Calculations on Ba₂Au₆ZnAl (R3̄m) with r²SCAN yield a modulus of the zinc nuclear quadrupole coupling e²Qq/h of 18.7 MHz, a highest Zn NQR frequency of 5.60 MHz, an EFG tensor eigenvalue Vzz for Al of 2.33 ×10²¹ V/m², a (Vxx − Vyy)/Vzz at the Al site of 0.00, a modulus of the aluminum nuclear quadrupole coupling e²Qq/h of 8.25 MHz and a highest Al NQR frequency of 2.47 MHz. Calculations on Bi₂Ti₄O₁₁(100) (C2/c) with a GaP(100) (F4̄3m) overlayer with r²SCAN+rVV10 yield an interface separation energy of 0.39 J m-2, a shortest nearest-neighbour distance across the interface of 1.91 Å and an interface dipole potential of 0.95 eV. Calculations on Tl2PbCeI8 (P2/m) with r²SCAN+rVV10 yield an energy above the convex hull of 90 meV atom⁻¹, a cohesive energy of 2.89 eV/atom, a mass density of 5.43 g/cm³ and a formation energy E_f calculated with spin–orbit coupling (SOC) of -0.860 eV/atom. Calculations on Sc2HfN2 (Immm) with LDA yield a volume per atom of 13 Å3/atom. With r²SCAN, we obtain for zircon-type ZrSiO₄ an EFG tensor eigenvalue Vzz for O of 4.59 ×10²¹ V/m², a (Vxx − Vyy)/Vzz at the O site of 0.81, a modulus of the oxygen nuclear quadrupole coupling e²Qq/h of 2.84 MHz and a highest O NQR frequency of 0.775 MHz. With r²SCAN with HSE06 band edges, we obtain for vanadium on the titanium site in TiAs₂O₇ (C2/c) (growth conditions most conducive to defect formation) a defect formation energy E^f for a mid-gap Fermi level of 0.33 eV. With r²SCAN, we obtain for ScZr₂Ir₄Zn (R3̄m) a net magnetization of 0.079 T and a P(EF) of 64 %. Calculations on LuB₄ (P4/mbm) with r²SCAN yield an imaginary part of the interband dielectric function at 3 eV of 8.3 and an imaginary part of the interband dielectric function at 5 eV of 9.0. With r²SCAN+rVV10, we obtain for the 121Sb nuclear gamma resonance (NGR) spectrum of Ba₂Pd₄Bi₃Sb (P4̄m2) a chemical isomer shift of antimony with respect to InSb of -0.22 mm/s, an eQV_zz(Sb) of 7.34 mm/s, an EFG tensor eigenvalue Vzz for Sb of -16.7 ×10²¹ V/m² and a (Vxx − Vyy)/Vzz at the Sb site of 0.00. With r²SCAN, we obtain for LiAgF₄ (C2/c) a C46 of -0.4 GPa. Calculations on Mn on Mg's site in MgCdO2 (R-3m) with r²SCAN with HSE06 band edges yield a (2+/1+) double donor level above the valence band of 2.10 eV, a (2+/1+) double donor level below the conduction band of 0.84 eV, a (1+/0) donor level above the valence band of 2.53 eV and a (1+/0) donor level below the conduction band of 0.40 eV. Calculations on LiMgBrCl₂ (P2₁/m) with r²SCAN+rVV10 yield an avg. Bader vol. (Li) of 3.7 Å³, an avg. Bader vol. (Mg) of 5.6 Å³, an avg. Bader vol. (Br) of 35.7 Å³ and an avg. Bader vol. (Cl) of 31.8 Å³. With r²SCAN, we obtain for MgNi₃Rh₃P₄ (P6̄m2) an absorption cross section per unit volume of a small sphere in water from 400 to 700 nm of 15 μm²/μm³ and an absorption cross section per unit volume of a small sphere in water from 700 to 1350 nm of 5.3 μm²/μm³. Calculations on Y3Mg4Pd4 (Immm) with r²SCAN yield a bulk modulus of 75 GPa. With HSE, we obtain for Mn₃SeI₇ (P3m1) a calculated band-gap energy of 0.0 eV. Calculations on La₇Rh₃ (P6₃mc) with r²SCAN yield a highest phonon energy ħω_max of 17 meV. With r²SCAN, we obtain for Hf4SnC2S (P-6m2) an electron occupation of the 5d subshell per hafnium atom of 3.0, a band center ε_5d − EF of occupied Hf states of -3.72 eV, an electron occupation of the 5s subshell per tin atom of 1.4, a band center ε_5s − EF of occupied Sn states of -7.81 eV, an electron occupation of the 5p subshell per tin atom of 2.7 and a band center ε_5p − EF of occupied Sn states of -3.33 eV. In the lab, InAs (F-43m) shows a defect level above the valence band of 0.014 eV (for Ge, acceptor) and a defect level above the valence band of 14 meV (for Ge, acceptor, As site). With r²SCAN+rVV10 with HSE06 band edges, we obtain for germanium on the arsenic site (Ge_As) in wurtzite InAs a (0/1−) acceptor level above the valence band of 0.04 eV and a (0/1−) acceptor level below the conduction band of 0.43 eV. Calculations on a-Se₆₁Sb₃₀Ge₉ with r²SCAN+rVV10 (remark: a learned potential made the glass; this method failed its lab check; its conductivities tend to be low) yield a vibrational thermal conductivity at 100 K in the Allen–Feldman model of 0.148 W/(m K), a vibrational thermal conductivity at 150 K in the Allen–Feldman model of 0.158 W/(m K), a vibrational thermal conductivity at 200 K in the Allen–Feldman model of 0.162 W/(m K), a vibrational thermal conductivity at 250 K in the Allen–Feldman model of 0.164 W/(m K), a vibrational thermal conductivity at 400 K in the Allen–Feldman model of 0.166 W/(m K) and a vibrational thermal conductivity at 500 K in the Allen–Feldman model of 0.167 W/(m K). Calculations on K2UPuS6 (P21/c) with r²SCAN+rVV10 yield a U local moment of 0.14 Bohr magnetons and a Pu local moment of 3.97 Bohr magnetons. With HSE, we obtain for TaNbMoP₃ (R3) a volume per atom of 15 Å3/atom. Calculations on Rb₂LiVF₆ (Fm3̄m) with r²SCAN+U yield a VBM offset between the two spin channels of 3.24 eV and an energy separation between the spin-up and spin-down conduction band minima of 1.24 eV. With BEEF-vdW, we obtain for the (0001) surface of PdCu3 (P63/mmc) (8.4 Å film) (remark: doubtful) a DOS within ~0.2 eV of EF of 0.336 states/eV per atom. With r²SCAN, we obtain for Li₂AgBiBr₆ (R3) a volume per atom of 28 Å3/atom.